First-principles data

r²SCAN predicts that CuAu3 [I4/mmm, no. 139] has an energy above the convex hull of 17 meV per atom, a cohesive energy Ec of 3.56 eV per atom, a DOS at the Fermi level of 0.26 per eV per atom, an unrenormalised electronic heat capacity coefficient of 2.48 mJ/(mol K²), a ρ_calc of 16.83 g/cc and a DFT+SOC formation energy of -0.029 eV per atom. Measurements on CuAu3 (phase not stated) find a formation enthalpy of -16.1 kJ/mol, or -0.0417 eV/atom (298 K).